DFT results

tetragonal InRh4Sc5 (P4/mmm, No. 123) by r2SCAN -> average partial charge on scandium by Bader partitioning 1.54 e, average partial charge on rhodium by Bader partitioning -1.65 e, average partial charge on indium by Bader partitioning -1.08 e
cubic CrBaRbH6 (F-43m, No. 216) by r2SCAN -> energy above hull (E_hull) 0.0 meV atom⁻¹, cohesive energy of the solid 2.66 eV per atom, mass per unit volume 3.41 g/cm³
rhombohedral GaSi2As (R3m, No. 160) by r2SCAN+rVV10 -> theoretical energy band gap 0.91 eV
trigonal GaRaSiH (P3m1, No. 156) by r2SCAN shifted to the HSE06 gap -> theoretical absorption threshold measured from the band-gap energy 0.35 eV, direct-transition absorption onset at α = 10 × 10⁴ cm⁻¹ 1.54 eV, direct absorption coefficient at 589 nm 23 per μm, ideal solar cell efficiency for a 0.5 μm thick absorber with direct absorption only 22.5 %
monoclinic C14H18Cl4MoN2 (C2/m, No. 12) by r2SCAN+rVV10 -> electron effective mass m* 5.70 m0
zincblende magnesium selenide by r2SCAN+rVV10 and r2SCAN -> highest thickness-shear piezoelectric coupling K² 3.8 %, largest effective transverse piezoelectric coefficient of a clamped film 0.25 C m⁻², maximum harvesting FOM (e_31,f)²/(ε_0ε_r) 1.1 GPa
film of CaO(100) on CaBr2(100) by r2SCAN+rVV10 -> work of separation 0.168 J/m^2, shortest interatomic distance across the interface 3.24 Å, interface dipole (ID) 0.000240 eV
monoclinic Ba4SeSI2 (P2/m, No. 10) by r2SCAN+rVV10 -> V/N 37.6 Å3/atom
tetragonal Ga2PdHf2 (P4/mbm, No. 127) by r2SCAN -> density of states at the Fermi level with spin-orbit coupling 0.35 per eV per atom
ZrCu7Al5 (C2), neutral Cu vacancy (site 1 of 3), 26-atom cell, from the pure elements by r2SCAN -> energy of formation 1.64 eV
orthorhombic SnBi2CaO8 (Cmmm, No. 65), for T = 300 K by r2SCAN -> percentage ratio of third-order to harmonic forces under classical thermal sampling 16, percentage of the inverse lifetime of heat-carrying phonons due to four-phonon collisions 10, Wigner coherence term as a percentage of total κ_L 2
cubic Sm2Ti2O7 (samarium dititanate) (Fd-3m, No. 227) by HSE06 (remark: 4f levels left out) -> theoretical energy band gap 4.49 eV; vs experiment: band gap = 3.5 eV